{"compound": "Pr4Co2Sn5", "space_group": "C2/m, #12", "system": "gap: HSE06, wavelength: 365, period: 100, width: 30, height: 150", "method": "r²SCAN, with independent particles", "film's refractive index n at 365 nm": 2.72, "film's extinction coefficient k at 365 nm": 2.43}
{"compound": "YFeSi", "space_group": "P4/nmm, #129", "system": "gap: HSE06, wavelength: 365, period: 100, width: 30, height: 150", "method": "r²SCAN, with independent particles", "film's refractive index n at 365 nm": 2.48, "film's extinction coefficient k at 365 nm": 1.53}